Calculations on SmN (samarium mononitride) (space group No. 225) with r2SCAN, from the elastic constants yield a compressional wave speed in the polycrystal of 6.05 km/s, a S-wave velocity VS of the polycrystalline aggregate of 3.67 km/s and an elastic Debye temperature of 477 K.